Computed values

When SrPbMgH6 (P3m1) is calculated with HSE06, the calculated smallest direct gap is 3.033 eV, the shear modulus (Hill average) is 23.97 GPa, the Young's modulus (Hill average) is 57.62 GPa, the elastic constant C11 is 65.12 GPa, the elastic constant C12 is 11.72 GPa and the elastic constant C13 is 17.08 GPa.
When Li2 O4 Rb2 Th1 (C2/m, #12) is calculated with HSE06, the calculated smallest direct gap is 4.214 eV.
When HfO2 (Pca21) is calculated with r²SCAN0, the calculated smallest direct gap is 7.443 eV. As measured, HfO2 (phase not stated) has a smallest direct gap of 5.9 eV.
When Ca1 Cl4 K2 (C2/m, #12) is calculated with GW (G₀W₀@r²SCAN), the calculated smallest direct gap is 8.170 eV.
We ran GW (G₀W₀@PBEsol) on CsMgTlF4 (I4mm) and found that its calculated smallest direct gap is 6.700 eV.
When tetragonal AgInS$_{2}$ is calculated with TM, the calculated smallest direct gap is 0.541 eV. When it is measured, the band gap is 1.91 eV (chalcopyrite, 300 K, direct, photoconductivity).
We ran HSE06 on the (110) surface of Zn2PAt (I-42d) (6.3 Å film) and found that its calculated smallest direct gap is 2.953 eV.
We ran HISS on Mg2C3 (Pnnm) and found that its calculated smallest direct gap is 3.878 eV.
We ran BLYP on Ca4 Cl1 I1 N2 (R$\bar{3}$m, #166) and found that its calculated smallest direct gap is 2.562 eV.
When S1 Se9 Sn3 Zr2 (P3m1, #156) (uniaxial strain ∥ [11$\bar{2}$0]: -1.5%) is calculated with HSE06+D3, the calculated smallest direct gap is 1.491 eV, the energy relative to the unstrained cell is 2.023 meV/atom and the uniaxial stress, positive in tension is -1.664 GPa.
When C2 O2 Rb1 (C2/m, #12) (in the unit cell of CsC$_{2}$O$_{2}$) is calculated with LDA, the calculated smallest direct gap is 2.729 eV.
We ran HSE06+D3(BJ) on Pt1 S4 Zr1 (Cm, #8) (remark: doubtful) and found that its calculated smallest direct gap is 0.624 eV.